First-principles data

| formula | symmetry | functional | result |
|---|---|---|---|
| Na2ZrS3 | C2/m | DFT-r2SCAN | volume of the conventional unit cell 504.2 Å³; number of formula units Z 4 |
| Lu2TiO5 | C2/c | DFT-r2SCAN | volume of the conventional unit cell 401.3 Å³; number of atoms in the cell 32 |